First-principles data

According to r²SCAN, Ba₂MgAu₆Si (R3̄m, #166) has a volume of the conventional unit cell (hexagonal axes) of 733.8 Å³ and a number of atoms in the cell of 30. According to PBEsol+D3, CaMgSn (F-43m) has a unit cell volume of 345.5 Å³, a number of atoms in the cell of 12 and a volume per atom of 28.79 Å³. At the SCAN+rVV10 level, Sr₂IrPdN₂ (Pmmm, #47) shows a unit cell volume of 110.2 Å³, a number of formula units Z of 1 and a volume per atom of 18.36 Å³. According to rev-vdW-DF2, W2S3Se (Cm) has a conventional cell volume of 449.3 Å³, a number of atoms in the cell of 24 and a volume per atom of 18.72 Å³. At the MS-PBEl level, Rh₅Cu (P4/mmm, #123) shows a conventional cell volume of 80.04 Å³, a number of formula units Z of 1 and a volume per atom of 13.34 Å³. According to GAM, LaAl (Pm-3m) has a conventional cell volume of 51.41 Å³ and a number of formula units Z of 1. At the GGA-PBEsol level, HfRu₂Sb (P4/mmm, #123) shows a unit cell volume (Z = 1) of 65.46 Å³. At the PET-OMat-S (machine-learned potential) level, ordered In₀.₅Al₀.₅N (Pmc2₁, #26) shows a volume of the conventional unit cell of 104.7 Å³ and a number of atoms in the cell of 8. At the LDA level, Ag₇In (Fm3̄m, #225) shows a volume of the unit cell of 530.0 Å³ and a number of atoms in the cell of 32. According to GGA-PBEsol, Cs2SrSnGeS4 (Cm) has a unit cell volume (18 atoms) of 533.6 Å³ and a volume per atom of 29.65 Å³. At the LDA level, PbZnSeTe (R3m) shows a unit-cell volume (hexagonal axes, 12 atoms) of 366.2 Å³. According to MACE-MPA-0 (machine-learned potential), CoCuAl₄ (C2/m, #12) has a volume of the conventional unit cell of 162.2 Å³ and a number of formula units Z of 2.